Computed values

Task: estimate the r²SCAN result for Sr₃Au₄Al₄ (#217).
Answer: unit cell volume (Z = 2) 515.7 Å³